Ta4AgLa11O28 (space group P2/m) was studied in r²SCANh, where its cell volume equals 646.4 Å³ and its number of atoms in the cell equals 44.